First-principles data

PdNi2Zn (P4/mmm, no. 123), lattice parameters set to PdNi2Al values
functional: DFT-PBEsol
elastic stiffness constant C12: 176.4 GPa
elastic stiffness constant C13: 163.7 GPa
elastic stiffness constant C33: 239.4 GPa
elastic stiffness constant C44: 102.8 GPa
largest on-site spin moment: 0.487 μB
VRH Poisson's ratio: 0.345

tetragonal Mg2TiO4, Cl substitutional on O, 8d site (0.03, 0.26, 0.75)
functional: r2SCAN with HSE06 band edges
remark: further charges may be stable
donor level (+/0) above E_v: 3.98 eV
donor level (+/0) below E_c: 1.25 eV

Ti2AuSi2 (P4/mbm)
functional: DFT (r2SCAN)
remark: metallic, and in good metals electrons carry most of the heat
B/G: 1.78
longitudinal sound velocity: 6.00 km s⁻¹
sound velocity v_T (shear mode): 3.40 km s⁻¹
v_m: 3.78 km s⁻¹
Debye temperature (Θ_D): 456 K
glass limit of κ_lat: 1.2 W/mK

YMgAu2Zn2 (P-3m1, no. 164)
functional: DFT (r2SCAN)
bulk modulus B_0: 92 GPa

La3Pt3In8 (C2/m)
functional: DFT (r2SCAN)
g(E_F): 0.40 per eV per atom

LaPd6Sb (P4/mmm, no. 123)
functional: DFT-PBEsol
E_f: -0.58 eV/atom

K2GeF6 (P-3m1, no. 164), (0001)-plane biaxial strain: +2.4%, cell clamped out of plane
functional: DFT-PBEsol
average nearest-neighbor distance: 2.064 Å
min. F–1NN distance: 1.824 Å
distance from fluorine to the furthest atom in its first coordination sphere: 1.824 Å

La2Ti4O11 (C2/c, no. 15)
functional: DFT (r2SCAN)
average phonon frequency of the La atoms: 127 cm^-1
average phonon frequency of the Ti atoms: 320 cm^-1
average phonon frequency of the O atoms: 424 cm^-1

In3Ga2P3As2 (Imm2, no. 44)
functional: DFT (r2SCAN)
E_f: -0.40 eV/atom

Tl3SeBr (C2/m, no. 12)
functional: r2SCAN+rVV10
convex hull distance ΔE_hull: 64 meV/atom
cohesive energy (E_coh): 2.83 eV/atom
density ρ: 7.85 g cm⁻³
formation energy with SOC: -0.513 eV/atom

MgCdTe2 (P-4m2, no. 115), (001) in-plane biaxial strain of +1.5%
functional: DFT-PBEsol
strain-induced change in total energy: 1.610 meV/atom
avg. in-plane stress (+ = tension): 0.532 GPa

Cu2ZnTiS4 (I-42m, no. 121)
functional: DFT (r2SCAN)
remark: signs depend on the cell's orientation
second-order NLO tensor element d14: -65.8 pm/V

β-MoB (Cmcm, no. 63)
functional: rev-vdW-DF2
lowest optical phonon frequency at Γ (imaginary shown as negative): 190.8 cm^-1

CrB4 (Pnnm, no. 58)
functional: DFT (r2SCAN)
TCR at 300 K: 0.58 % per K
77 K resistivity: 0.43 uOhm cm
300 K resistivity of a 8 nm line along the most conductive of the three axes: 40 uOhm cm
current-weighted MFP at 300 K: 33 nm
Drude scattering time τ at 300 K: 66 fs
Wiedemann–Franz electronic thermal conductivity at 300 K: 47 W/mK

Ca3Y4Te8 (C2/m, no. 12)
functional: r2SCAN+rVV10
atomic volume: 31.7 Å³ per atom

Li3PrAs2 (P-3m1, no. 164)
functional: DFT (r2SCAN)
hole effective mass in the ab plane: 1.0 mₑ
hole effective mass along [001]: 0.14 mₑ

C7H6Cl2OS (P212121)
functional: r2SCAN+rVV10
shortest C–H distance: 1.08 Å
minimum C–C interatomic distance: 1.39 Å
shortest O–S distance: 1.49 Å
shortest C–Cl distance: 1.73 Å

Cr3H9S2O15 (P1, no. 1)
functional: r2SCAN+U+rVV10 shifted to the HSE06 gap
energy at which direct absorption first reaches 1 per micrometre: 5.24 eV
theoretical absorption onset energy minus bandgap: 0.39 eV
energy at which direct absorption first reaches 10 per micrometre: 6.14 eV
direct absorption coefficient at 589 nm: 0.00 per μm
theoretical maximum power conversion efficiency of a 0.5 μm thick solar cell from direct absorption: 0.0 %

Sc3ZrSn2 (P-4m2, no. 115)
functional: DFT (r2SCAN)
average partial charge on scandium by Bader partitioning: 1.33 e
average partial charge on zirconium by Bader partitioning: 0.15 e
average partial charge on tin by Bader partitioning: -2.07 e

LaCu2In3 (P6/mmm, no. 191)
functional: MACE-MPA-0 (machine-learned potential)
G_H: 31.93 GPa
Young's modulus (Voigt–Reuss–Hill average): 83.12 GPa
elastic stiffness constant C11: 105.0 GPa
elastic stiffness constant C12: 42.58 GPa
elastic stiffness constant C13: 55.48 GPa
elastic stiffness constant C33: 113.9 GPa

ZnSeO3 (Pbca, no. 61), 600 K
functional: DFT (r2SCAN)
phonon thermal conductivity: 1.4 W/mK
lattice thermal conductivity without isotope scattering: 1.5 W/mK
κ_L at 100 nm grain size: 1.3 W/mK
thermal diffusivity of the lattice: 0.51 mm²/s
C_V/V: 2.83 MJ/(m³ K)
heat-capacity-weighted anharmonic linewidth-to-frequency ratio in percent: 7.0

IrPdSi (Pnma, no. 62)
functional: DFT (r2SCAN)
shear modulus μ: 56.8 GPa
tensile modulus: 157 GPa
ν: 0.38
density ρ: 12.8 g cm⁻³
bulk modulus (K): 208 GPa
universal anisotropy: 0.61

MgTiTa (P4/nmm, no. 129)
functional: DFT (r2SCAN)
bare Drude plasma energy: 3.63 eV
lowest of the three principal unscreened plasma energies: 2.68 eV
lowest plasmon energy: 13.94 eV
plasmonic figure of merit −ε′/ε″ at 633 nm: 0.65
solar absorptance α_s (opaque): 38 %
visible transmittance T_vis at a film thickness of 10 nm: 28 %

Co3PtCu4 (P2/m, no. 10), (001) in-plane biaxial strain of +1.6%
functional: OFR2
average DOS within approximately ±0.2 eV of the Fermi level: 0.835 states/eV per atom
spin polarization near the Fermi level: -61.75 %
largest on-site spin moment: 1.814 μB